Pt5Cd2AlSi7 (space group C2/c) was studied in DFT-r2SCAN, where its volume equals 17 Å³/atom.
Within DFT-PBEsol, Hf2CoAu (space group P21/m) is found to have a density of states within about 0.4 eV of the Fermi level of 0.612 states/eV per atom.
Ti2Pd3Au (space group P4mm) was studied in DFT-r2SCAN, where its states at the Fermi level per eV per atom of its element (Ti 3d) equals 0.56, its states at the Fermi level per eV per atom of its element (Pd 4d) equals 0.094 and its states at the Fermi level per eV per atom of its element (Au 5d) equals 0.036.
CaZrGeO5 (space group P-1) was studied in DFT-HSE06, where its theoretical least direct gap equals 5.68 eV.
YPd4In3 (space group P4/mmm) was studied in DFT-r2SCAN, where its electrons per atom (filled shells, Y 4d) equals 1.9, its band centre from the Fermi level (filled shells, Y 4d) equals -3.01 eV, its electrons per atom (filled shells, Pd 4d) equals 9.3, its band centre from the Fermi level (filled shells, Pd 4d) equals -3.30 eV, its electrons per atom (filled shells, In 5s) equals 1.1 and its band centre from the Fermi level (filled shells, In 5s) equals -6.38 eV.
Within DFT-r2SCAN, Li6CrH8 (space group Fm-3m) is found to have an absorption of a small sphere in water (400 to 700 nm) of 6.0 μm²/μm³ and an absorption of a small sphere in water (700 to 1350 nm) of 14 μm²/μm³.
Within DFT-r2SCAN, Ti5Sn3 (space group P63/mcm) is found to have a plasma frequency of 2.08 eV, a rms Fermi velocity of 2.20 ×10⁵ m/s, a resistivity times mean free path of 26.8 ×10⁻¹⁶ Ω m², a lowest plasma frequency of 1.77 eV, a highest plasma frequency of 2.58 eV and a resistivity times mean free path along best axis of 19.0 ×10⁻¹⁶ Ω m².
Within DFT-r2SCAN, YAu on a Si(110) substrate is found to have an interface energy of 0.52 J/m².
Within DFT-r2SCAN, NiS2 (space group Pnnm) is found to have a shear modulus of 64.6 GPa, a Young's modulus of 158 GPa, a Poisson ratio of 0.22, a density of 4.35 g/cm³, a hydrostatic bulk modulus of 93.5 GPa and a universal anisotropy index of 0.19. As measured, NiS2 (vaesite, Pa-3) has a density of 4.45 g/cm³ (calculated from X-ray cell) and a bulk modulus of 109 GPa (linear P-V fit to 4 GPa, static compression).
Within DFT-r2SCAN, a random alloy of Cu2Hg0.75Mn0.25SiS4 (space group Pmn21) is found to have a mixing energy of 1.2 meV/atom, an interaction parameter of 0.052 eV per shared site, a net spin moment of 0.00 μB/atom, a density of 4.89 g/cm³ and a volume above Vegard's law of 0.0 %.
TbDy2Pd(010) (space group Pnma) was studied in DFT-r2SCAN, where its work function equals 2.9 eV.
a-S54Sb46 was studied in r2SCAN+rVV10 (remark: a learned potential made the glass), where its density equals 4.273 g/cm³, its Young's modulus equals 20.2 GPa, its mean coordination equals 2.51, its mean bond length equals 2.543 Å and its formation energy equals -0.166 eV/atom.
Hg3Ge23 (space group Pm-3n) was studied in r2SCAN+rVV10, where its formation energy equals 0.0 eV/atom.
Within r2SCAN+rVV10, BaNiIn (space group P21/m) is found to have a states at the Fermi level per eV per atom of its element (Ba 5d) of 0.43, a states at the Fermi level per eV per atom of its element (Ni 3d) of 0.73, a states at the Fermi level per eV per atom of its element (In 5s) of 0.036 and a states at the Fermi level per eV per atom of its element (In 5p) of 0.55.
The Ta 4f core level of TaW7 (space group Im-3m) (reference: tantalum, in space group 229) was studied in DFT-r2SCAN, where its binding energy from the Fermi level equals 22.25 eV, its binding energy shift equals 0.65 eV, its initial state part of the shift equals 0.36 eV and its screening part of the shift equals 0.29 eV.
SrHClF2 (space group P21/m) was studied in DFT-r2SCAN, where its nearest neighbours (H–F) equals 1.02 Å, its nearest neighbours (Sr–F) equals 2.52 Å and its nearest neighbours (Sr–Cl) equals 2.92 Å.
CaGaO(BO3) (space group Ccc2) was studied in DFT-r2SCAN, where its vibrational free energy (50 K) equals 88 meV/atom, its vibrational free energy (100 K) equals 87 meV/atom, its vibrational free energy (200 K) equals 78 meV/atom, its vibrational free energy (298 K) equals 63 meV/atom, its vibrational free energy (600 K) equals -15 meV/atom and its vibrational free energy (1000 K) equals -170 meV/atom.
a film of P6/mmm LaZn5(10-10) on P-3m1 MgBr2(0001), coincidence cell 2 was studied in r2SCAN+rVV10 (remark: this method failed a lab check: work of separation), where its work of separation equals 0.261 J/m².
ordered CdS0.5Te0.5 (space group Pmn21) (P = 1.5 GPa) was studied in DFT-r2SCAN, where its lattice constant a equals 4.357 Å, its lattice constant b equals 8.752 Å, its lattice constant c equals 6.092 Å, its density equals 5.497 g/cm³ and its mean distance to the nearest neighbour equals 2.596 Å.
V4Mo3Co (space group P4/mmm) was studied in PBEsol+DMFT, where its largest lasting moment of a d shell in the paramagnet equals 0.517 μB and its largest instantaneous moment of a d shell equals 1.883 μB.
Within DFT-r2SCAN, La2Si3 (space group Imm2) is found to have a density of states within about 0.2 eV of the Fermi level of 0.342 states/eV per atom and a Drude plasma energy (mean over directions) of 1.799 eV.
Within DFT-r2SCAN, Ag2Au6Ge (space group Cmmm) is found to have a formation energy of 0.0 eV/atom.
Ca3N2 (space group P-3m1) was studied in DFT-r2SCAN, where its electron effective mass equals 1.10 m_e.
Within DFT-r2SCAN, SrIn4 (space group I4/mmm) is found to have a width of hyperbolic range of 0.33 eV and a mean interband ε2 from 800 to 2500 nm of 27.